formula, symmetry, system, method, result
Hf3Zr3FeGa2, P-62m, -, r²SCAN, mean Bader basin volume (Hf) 18.2 Å³; mean Bader basin volume (Zr) 17.5 Å³; mean Bader basin volume (Fe) 21.0 Å³; mean Bader basin volume (Ga) 24.3 Å³
Ag2Cl6K2Sr, C2/m, -, r2SCAN+rVV10, energy above hull 85 meV/atom; cohesive energy 3.43 eV/atom; density 3.07 g/cm³
Ag2S4SnY, P2/m, -, r²SCAN, formation energy -0.92 eV/atom
Mn2S6SnTl2, C2/m, 119Sn Mössbauer effect, r²SCAN, isomer shift against CaSnO3 or SnO2 (Sn) 1.18 mm/s; quadrupole splitting (Sn) 0.31 mm/s; field gradient Vzz (Sn) -3.68 ×10²¹ V/m²; field gradient's asymmetry (Sn) 0.33
MgO12V5, P1, -, r2SCAN+U, shear modulus 36 GPa; Young's modulus 92 GPa
GeNiO3, R-3, "R-3 ordering, 25% unlike pairs", HSE06, volume 9.6 Å³/atom
Cr2CuO8Sr, P-1, -, r2SCAN+U, mean spins with what they induce (Cu) 1 μB
(01-12) BaH2Ni3O10V2 surface, R-3m, H termination above half a plane of Ni and O, r2SCAN+U, outer atoms move out from slab middle (H) 0.25 Å